Computed values

| Crystal | Space group | Functional | DOS at the Fermi level [per eV per atom] |
|---|---|---|---|
| EuSn | Cmcm | DFT (r2SCAN) | 0.68 |
| Ba2PtGe3 (barium platinum germanide) | Fmmm | DFT (r2SCAN) | 0.49 |
| Y-Ir-Au-Ga compound Y2IrAu3Ga4 | P-4m2 | DFT (r2SCAN) | 0.43 |
| V-Rh-Pt compound VRhPt2 | Ama2 | DFT (r2SCAN) | 0.76 |